formula & symmetry & functional & remark & result \\
\hline
rhombohedral ZnHfN$_2$ & R$\bar{3}$m & r2SCAN & - & total spin moment 0.00 μB/formula unit \\
SrMoF6 & P312 & PBEsol+SOC & - & magnetic moment 1.99 μB per formula unit \\
trigonal PbGe$_2$O$_6$ & P$\bar{3}$1m & r2SCAN & - & net moment 0.00 μB/formula unit \\
tetragonal La$_2$RuInO$_6$ & I4/m & PBE & another spin order may be lower & magnetic moment 1.0 μB/formula unit \\
orthorhombic Cs$_2$InCl$_5$ & Pnma & r²SCAN+rVV10 & - & net magnetic moment 0.00 μB per formula unit \\
cubic CaIn$_2$ & Fd$\bar{3}$m & r2SCAN & - & total spin moment 0.00 μB/formula unit \\
monoclinic CaNiAu$_5$As$_3$ & Pm & r2SCAN & - & total magnetic moment 0.00 μB per formula unit \\
trigonal Ca$_2$In$_2$SeS$_4$ & P$\bar{3}$m1 & r²SCAN+rVV10 & - & total magnetic moment 0.00 μB/formula unit \\